1. monoclinic Tl3Np2VSe6 (space group C2/m): r2SCAN+rVV10 atomic volume 27.7 Å3/atom